Calculated properties

crystal; space group; system; functional; DMFT gap in the paramagnetic phase [eV]; effective mass enhancement from dynamical mean-field theory; γ_DMFT per f.u. [mJ/(mol K²)]; largest long-time local moment (z component, paramagnetic DMFT) [Bohr magnetons]; max. local √⟨m_z²⟩ (DMFT) [Bohr magnetons]
Fe₃Ga₂; R3̄m, no. 166; double counting: fixed, bands: pbesol, kelvin: 600; PBEsol+DMFT at 600 K with a fixed double counting, paramagnetic; 0.0; 3.80; 98.9; 1.50; 2.20
Zr₂Nb₆Mn₉Be₂; P6̄m2, no. 187; double counting: fixed, bands: pbesol, kelvin: 600; PBEsol+DMFT at 600 K with a fixed double counting, paramagnetic; 0.0; 2.21; 124.4; 1.35; 2.47